{"compound": "NaCl-type TmAs", "method": "PET-OMat-S (machine-learned potential)", "unit-cell volume (8 atoms) [Å³]": 189.9}
{"compound": "NdOI", "space_group": "P4/nmm", "method": "rVV10", "unit-cell volume (Z = 2) [Å³]": 152.7}
{"compound": "Ba2PtZrO6", "space_group": "Fm-3m, No. 225", "method": "r²SCAN+rVV10", "unit-cell volume (Z = 4) [Å³]": 549.2}
{"compound": "In5NAs3Sb", "space_group": "Cm, No. 8", "method": "DFT (PBEsol)", "unit-cell volume (Z = 2) [Å³]": 521.1}
{"compound": "Li2Y2Zn15", "space_group": "R-3m, No. 166", "method": "r2SCAN meta-GGA", "unit-cell volume (hexagonal axes) [Å³]": 885.8, "number of atoms in the cell": 57, "volume per atom [Å³]": 15.54}
{"compound": "BaPdSn3", "space_group": "I4mm, No. 107", "method": "DFT (PBEsol)", "unit-cell volume [Å³]": 264.5, "number of formula units Z": 2}
{"compound": "Y2RhGa3", "space_group": "P63/mmc, No. 194", "method": "PET-OMAD-S (machine-learned potential)", "unit-cell volume (12 atoms) [Å³]": 217.3}
{"compound": "NaTaS3", "space_group": "R3c, No. 161", "method": "DFT (PBE)", "unit-cell volume (hexagonal axes) [Å³]": 649.2, "number of atoms in the cell": 30}